Simulation summary

compound  symmetry  functional  electron-phonon coupling λ
Y₂NbRu₃  P4/mmm  linear response in PBEsol  0.14
RaAg₂  P6/mmm  linear response in PBEsol  0.21
NaPdH3  Pm-3m  linear response in r2SCAN  0.33
PtTl₂  I4/mcm  linear response in r2SCAN  0.79